Within r2SCAN+U, CrPO<sub>4</sub>·H<sub>2</sub>O (C2/c) is found to have a mean Bader charge (Cr) of 1.97 e, a mean Bader charge (H) of 0.67 e, a mean Bader charge (P) of 3.89 e and a mean Bader charge (O) of -1.44 e. Within r2SCAN meta-GGA, Mn<sub>6</sub>SiB<sub>2</sub> (Immm) is found to have a mean Bader charge (Mn) of 0.39 e, a mean Bader charge (Si) of -0.60 e and a mean Bader charge (B) of -0.87 e. Within r2SCAN meta-GGA, YMg<sub>2</sub>Pd<sub>4</sub>In (R-3m) is found to have a mean Bader charge (Y) of 1.70 e, a mean Bader charge (Mg) of 1.57 e, a mean Bader charge (Pd) of -1.31 e and a mean Bader charge (In) of 0.41 e. Mn<sub>3</sub>B (I-4) was studied in r2SCAN meta-GGA, where its mean Bader charge (Mn) equals 0.35 e and its mean Bader charge (B) equals -1.06 e.